{"formula": "BaNb(PO4)2", "sg": "C2/m", "xc": "r²SCAN and HSE06", "centre of the most intense infrared absorption band [cm-1]": 931, "infrared intensity I_IR of the strongest IR-active phonon [km/mol]": 3443, "total intensity of the IR-active modes [km/mol]": 12129, "ω_LO,max [cm-1]": 1186}